First-principles data

Q: What does OFR2 give for tetragonal intermetallic YCoAl5 (P4/mmm)?
A: The cell volume V (Z = 1) is 117.8 Å³ and the volume per atom is 16.83 Å³.